Calculated properties

## Ca1 Cl1 I1 (C2/m, monoclinic)
PBEsol+D3 results
cell volume V: 388.0 Å³
number of atoms in the cell: 12

## CdHgTe2 (P-4m2)
DFT-LDA results
cell volume V: 131.6 Å³
number of atoms in the cell: 4